ScInSnF₆ [No. 156] was studied in DFT-HSE06, where its high-frequency dielectric constant equals 2.98, its refr. index equals 1.73, its birefringence equals 0.078, its reflectance R (hν < Eg) equals 0.071 and its electronic polarisability equals 14.1 Å³ per formula unit.
Ni₅Ir₃ [No. 123] was studied in DFT-r2SCAN, where its R at λ = 450 nm equals 72 %, its R at λ = 550 nm equals 72 %, its R at λ = 633 nm equals 74 % and its R at λ = 650 nm equals 74 %.
FeGaAl [No. 47] was studied in DFT-r2SCAN, where its real part of the dielectric constant at a wavelength of 633 nm equals 3.9 and its imaginary part of the dielectric function at 633 nm equals 19.
Ba3MgSb2O9 [P63/mmc] was studied in DFT-r2SCAN, where its dE_g/dP equals 63.8 meV/GPa, its theoretical derivative of the band gap with respect to ln V equals -7.08 eV, its theoretical logarithmic volume derivative of the minimum direct bandgap equals -7.08 eV and its bulk modulus equals 111 GPa.
CaHfAsP [R3m] was studied in DFT-r2SCAN, where its unscreened plasma frequency equals 2.07 eV, its root mean square (RMS) electron velocity on the Fermi surface equals 5.83 ×10⁵ m/s, its product of electrical resistivity ρ and carrier mean free path λ equals 68.1 ×10⁻¹⁶ Ω m², its minimum plasma energy ħω_p equals 1.72 eV, its maximum plasma frequency equals 2.22 eV and its product of resistivity and electron mean free path along the most favourable axis equals 60.5 ×10⁻¹⁶ Ω m².
Within r2SCAN+SOC, BaSrCrSnO6 [F-43m] is found to have a DOS within ~0.2 eV of EF of 0.490 states/eV per atom, a max. atomic spin moment ms of 2.115 Bohr magnetons and a maximum on-site orbital magnetic moment (absolute value) of 0.044 Bohr magnetons.
Within DFT-PBEsol, NiSnO₃ [No. 148] (-2.25% [112̄0] uniaxial strain) is found to have a theoretical E_gap of 0.6 eV.
Nitrogen on the tellurium site (NTe) in ZnBeTe₂ [No. 31] (2a site at (0, 0.43, 0.86)) was studied in DFT-HSE06, where its (0/-) defect level above the top of the valence band equals 0.06 eV and its (0/-) defect level below the bottom of the conduction band equals 2.51 eV.
Within r2SCAN+rVV10, Rb₅AuH₄ [No. 12] is found to have a formation energy from the elements of -0.2 eV atom⁻¹.
Within r2SCAN+rVV10, In₂Ge₂O₆F [No. 227] is found to have a minimum principal-axis plasma energy ħω_p,min of 1.83 eV, a second-highest principal plasma energy divided by the highest of 1, a solar absorptance of a flat surface of 79 %, a visible light transmission (VLT) at 10 nm film thickness of 98 %, a plasmonic quality factor −ε1/ε2 at 633 nm of 0.00 and a R at 633 nm of 5 %.
Within r2SCAN+rVV10, C₃H₉ClOPdS [No. 14] is found to have a formation energy from the elements of -0.3 eV atom⁻¹.
InCuPbS₃ [No. 63] was studied in mTASK, where its theoretical E_gap equals 1.1 eV.